Within PBEsol+U, lead sulphide (PbS) (space group #194) is found to have a unit-cell volume of 125.6 Å³ and a number of atoms in the cell of 4.
elemental silver (Ag) was studied in revPBE, where its unit-cell volume equals 73.40 Å³, its number of atoms in the cell equals 4 and its volume per atom equals 18.35 Å³.
Ta2VN5 (space group P-1) was studied in DFT-r2SCAN, where its unit-cell volume (Z = 4) equals 387.8 Å³.
Pu5Pb3 (space group #140) was studied in DFT-r2SCAN, where its unit-cell volume (32 atoms) equals 941.4 Å³ and its volume per atom equals 29.42 Å³.
Cd2Zn4S3Te3 (space group #8) was studied in DFT-r2SCAN, where its unit-cell volume (24 atoms) equals 617.7 Å³.
BiSbO5 (space group #19) was studied in DFT-r2SCAN, where its unit-cell volume (28 atoms) equals 427.6 Å³.
chromium metal (Cr) (space group #229) was studied in DFT-PBEsol, where its unit-cell volume equals 22.27 Å³, its number of atoms in the cell equals 2 and its volume per atom equals 11.14 Å³.
Within PET-OMat-S (machine-learned potential), Cd2SSe (space group #166) is found to have a unit-cell volume (hexagonal axes) of 534.3 Å³ and a number of atoms in the cell of 24.
Within DFT-r2SCAN, La2Mn3FeSi4 (space group #115) is found to have a unit-cell volume of 179.4 Å³, a number of atoms in the cell of 10 and a volume per atom of 17.94 Å³.
Within DFT-r2SCAN, InAlO3 (space group R3c) is found to have a unit-cell volume (hexagonal axes) of 305.2 Å³ and a number of formula units Z of 6.
Within DFT (LDA), dhcp aluminium is found to have a unit-cell volume (4 atoms) of 63.87 Å³.
Within DFT-PBEsol, YMg5Rh (space group #63) is found to have a unit-cell volume of 598.9 Å³ and a number of formula units Z of 4.